DFT results

| Compound | Space group | Functional | Remark | Result |
|---|---|---|---|---|
| CaMg15Ta8N24 | P1, no. 1 | r²SCANh | - | magnetic moment 0.00 μB per formula unit |
| CaLa2IrO6 | P21/c, no. 14 | r²SCAN+rVV10 | the magnetic order is undecided | net magnetic moment per f.u. 1.0 Bohr magnetons |